According to r2SCAN+rVV10, amorphous silicon oxynitride (N/(N+O) = 0.85) (remark: a learned potential made the glass) has an amorphous limit of thermal conductivity (Cahill–Pohl) at 300 K of 1.6 W/m-K, a Cahill minimum lattice thermal conductivity κ_min at high temperature of 2.3 W/m-K, a longitudinal acoustic (LA) sound velocity v_LA of 9.66 km/s and a shear wave velocity of 5.60 km/s.